Compound; Space group; Theory; Result
ZrCrSi; P4/nmm; DFT (r2SCAN); "shortest Cr–Si distance 2.57 Å; shortest Zr–Si distance 2.76 Å"
SrAgPO4; Cmcm; hybrid DFT (HSE06); highest Γ-point phonon frequency of the simulation cell 1081 1/cm